Calculated properties

formula	space group	method	result
tetragonal gold titanium arsenide AuTi₂As₃	#115	DFT (LDA)	cell volume 99.34 Å³; number of formula units Z 1
monoclinic LaCN₂Br	#11	PET-OMAD-S (machine-learned potential)	volume of the conventional unit cell 168.4 Å³; number of atoms in the cell 10; volume per atom 16.84 Å³